r2SCAN run on YbZn₂As₂ in No. 164 finished: unit cell volume (Z = 1) = 101.5 Å³
HSE06 run on W₃CAs in No. 63 finished: unit-cell volume (20 atoms) = 270.9 Å³
r2SCAN run on Rb₂SbCl₆ in No. 123 finished: volume of the unit cell (18 atoms) = 540.2 Å³
PBEsol run on Au₂SnS₂Se in No. 36 finished: unit cell volume (Z = 4) = 619.7 Å³
r2SCAN run on Li₂PtSb in No. 216 finished: unit cell volume = 251.4 Å³, number of formula units Z = 4, volume per atom = 15.71 Å³
HSE06 run on SrMgScPt₂ in No. 119 finished: volume of the conventional unit cell (10 atoms) = 225.2 Å³
PET-OMat-S (machine-learned potential) run on VSiC₂ in No. 186 finished: unit cell volume = 89.00 Å³, number of atoms in the cell = 8
r2SCAN run on Pd9Tl2Sb in I4mm finished: unit-cell volume (24 atoms) = 395.3 Å³